DFT results

## rock salt lead selenide
DFT (PBE) results
volume of the unit cell (8 atoms): 239.3 Å³

## Pb₂SiGe₂ (Cm, No. 8)
HSE06 hybrid DFT results
volume of the unit cell: 573.8 Å³
number of atoms in the cell: 20
volume per atom: 28.69 Å³

## cubic perovskite CsCaBr3 (Pm-3m)
DFT-LDA results
volume of the unit cell: 169.8 Å³
number of atoms in the cell: 5
volume per atom: 33.95 Å³

## HfTa₄Ti₃Si₄ (Amm2, No. 38)
DFT (PBEsol) results
volume of the unit cell: 378.9 Å³
number of atoms in the cell: 24